[PBEsol] TiTaNb2Ir8 (R3m): cell volume V (hexagonal axes) = 569.1 Å³, number of formula units Z = 3
[PBEsol] tetragonal LaCr2Th2N6 (I4/mmm, tetragonal): cell volume V = 280.5 Å³, number of formula units Z = 2
[r²SCAN] tetragonal MoFeRh2 (I4/mmm, tetragonal): cell volume V (Z = 2) = 110.2 Å³, volume per atom = 13.78 Å³
[HSE06] orthorhombic HfRu2In (Immm, orthorhombic): cell volume V (Z = 2) = 131.9 Å³
[r2SCAN+D3(BJ)] tetragonal Ba2SrSnO (P4/mmm, tetragonal): cell volume V = 154.2 Å³, number of atoms in the cell = 5, volume per atom = 30.85 Å³
[PBEsol] rhombohedral LiInO2 (lithium indium oxide) (R-3m, rhombohedral): cell volume V (hexagonal axes, Z = 3) = 130.6 Å³
[rev-vdW-DF2] orthorhombic Pb2LaNbO6 (Pmm2, orthorhombic): cell volume V (Z = 1) = 173.7 Å³, volume per atom = 17.37 Å³
[r²SCAN] rhombohedral Cs3Ag3Sb2 (R-3m, rhombohedral): cell volume V (hexagonal axes, Z = 3) = 906.0 Å³